tetragonal sodium tetrafluoridobromate(III) (I4/mcm) / r²SCAN / energy above the convex hull: 0.0 meV/atom / cohesive energy: 2.66 eV per atom / ρ: 3.50 g/cc
rhombohedral AsCdGaS (R3m) / HSE / mean atomic volume: 24.1 Å³ per atom
rhombohedral AuIr3La8Te4 (R-3m) / r²SCAN+rVV10 / bulk resistivity times mean free path along the axis where the product is largest: 27.1 ×10⁻¹⁶ Ω m²
hexagonal Co12P7Pr2 (P-6) / r²SCAN (remark: 4f moments left out) / slope of ln(magnetic moment) vs. ln(volume): 1.08 / bulk modulus under hydrostatic loading: 186 GPa
cubic CrGaMnNi (F-43m) / r²SCAN / interband part of Im ε(ω) at a photon energy of 3 eV: 11 / interband part of Im ε(ω) at a photon energy of 5 eV: 7.4
HgO2 (Pbca) / HSE / total magnetic moment per atom: 0.00 Bohr magnetons per atom
orthorhombic AsOsSb (Pmn2_1) / HSE / calculated minimum direct band gap: 1.53 eV / calculated E_g^SOC: 1.01 eV / calculated smallest same-k valence-to-conduction gap with SOC: 1.42 eV
LaH2/GaN(0001) interface / r²SCAN with HSE06 band edges (remark: this method failed its lab check) / electron Schottky barrier: 0.31 eV / hole Schottky barrier: 2.84 eV